Ti2NbZnN in P4/mmm | r²SCAN | heat of formation -0.8 eV atom⁻¹